Within DFT (r2SCAN), La3Fe2Si2N3 in I4/mmm, tetragonal (remark: metallic, and in good metals electrons carry most of the heat) is found to have a bulk over shear modulus of 1.96, a longitudinal sound speed of 5.94 km/s, a transverse sound speed of 3.27 km/s, a mean sound speed of 3.65 km/s, a Debye temperature of 429 K and a minimum lattice thermal conductivity of 1.1 W/(m K).
HfV4Mo5 in P4/mmm was studied in DFT (r2SCAN), where its colour CIELAB (L*) equals 82, its colour CIELAB (a*) equals -1, its colour CIELAB (b*) equals 3 and its colour CIELAB (C*) equals 4.
BaTeF6 in C2/m, monoclinic was studied in DFT (PBEsol) (remark: without LO-TO splitting), where its top optical phonon equals 539 cm-1.
Sr3In2P4 in Pnnm was studied in HSE06 + spin-orbit coupling, where its undoped Seebeck coefficient with scattering by density of states (900 K) equals -661 μV/K.
C18H10F2N2O4 in P-1 was studied in r2SCAN+rVV10, where its shear modulus equals 5.1 GPa, its Young's modulus equals 13.5 GPa, its Poisson ratio equals 0.33, its density equals 1.65 g/cm³, its hydrostatic bulk modulus equals 10.8 GPa and its universal anisotropy index equals 11.
Within r2SCAN+rVV10, Rb2CdNp3S8 in Cm, monoclinic is found to have a nearest neighbours (Cd–S) of 2.59 Å, a nearest neighbours (Np–S) of 2.66 Å and a nearest neighbours (Rb–S) of 3.15 Å.
Within hybrid DFT (HSE06), ordered Cs0.5K0.5HI2 in I422, tetragonal is found to have a calculated smallest direct gap of 4.616 eV.
Within r2SCAN and r2SCAN+rVV10, YAuSe2 in Pmn21, orthorhombic (remark: signs depend on the cell's orientation) is found to have an ions' part of the Pockels coefficient (r23) of -1.67 pm/V, an ions' part of the Pockels coefficient (r42) of -0.77 pm/V, an ions' part of the Pockels coefficient (r13) of -0.80 pm/V, an ions' part of the Pockels coefficient (r33) of -0.59 pm/V and an ions' part of the Pockels coefficient (r51) of -0.40 pm/V.
SnBr4·5H2O in C2/c was studied in hybrid DFT (HSE06), where its calculated least direct gap equals 3.56 eV, its calculated band gap with spin-orbit coupling equals 3.49 eV and its calculated least direct gap with spin-orbit coupling equals 3.49 eV.
Within DFT (r2SCAN), ThMn4Al8 in I4/mmm, tetragonal is found to have a largest spin moment within a sphere of 2.93 μB and a best other order less best altermagnet of -49 meV per magnetic atom.
AgHfTeO6 in C2/c, monoclinic was studied in DFT (r2SCAN), where its elastic constant (C46) equals 0.7 GPa.
Within DFT (r2SCAN), SrRhAl4 in Pmma, orthorhombic is found to have a net moment of 0.00 μB/atom.